Calculated properties

Q: What does r²SCAN give for Ni5Y2Zn5 in Pmmm, #47?
A: The energy above hull is 1 meV/atom, the cohesive energy is 3.63 eV/atom, the states at Fermi level is 0.51 per eV per atom, the unenhanced Sommerfeld coefficient is 14.5 mJ/(mol K²) and the density is 7.51 g/cm³.

Q: What does r²SCAN give for Al2NbRu3 in P4/mmm, #123?
A: The energy above hull is 63 meV/atom, the cohesive energy is 6.10 eV/atom, the states at Fermi level is 0.34 per eV per atom, the unenhanced Sommerfeld coefficient is 4.80 mJ/(mol K²) and the density is 8.77 g/cm³.

Task: estimate the r²SCAN result for Al16Hf6Pt7 in Fm-3m, #225.
Answer: energy above hull 0.0 meV/atom, cohesive energy 5.62 eV/atom, states at Fermi level 0.28 per eV per atom, unenhanced Sommerfeld coefficient 19.4 mJ/(mol K²), density 10.22 g/cm³ and formation energy with spin-orbit coupling -0.946 eV/atom

Q: What does r²SCAN give for LaPt2TiZn in I-4m2, #119?
A: The energy above hull is 52 meV/atom, the cohesive energy is 5.22 eV/atom, the states at Fermi level is 0.93 per eV per atom, the unenhanced Sommerfeld coefficient is 10.95 mJ/(mol K²), the density is 10.76 g/cm³ and the formation energy with spin-orbit coupling is -0.926 eV/atom.